Simulation summary

r²SCAN gives Ga3AlO6 (R-3, No. 148) a me* (DOS) of 0.30 mₑ, an effective density of states in the conduction band at room temperature of 4.1e+18 cm⁻³, an energy separation between the two lowest conduction bands of 2.49 eV, a mh* of 2.3 mₑ, a density-of-states mass md* for holes of 7.3 mₑ and an effective density of states for holes at room temperature of 5e+20 cm⁻³.